When Y₅ZnS₄ (space group I4/m) is calculated with r²SCAN, the unit cell volume (20 atoms) is 438.4 Å³ and the volume per atom is 21.92 Å³.
When BiGaO₃ (space group Pmc2₁) is calculated with PBEsol, the unit cell volume (Z = 2) is 128.0 Å³.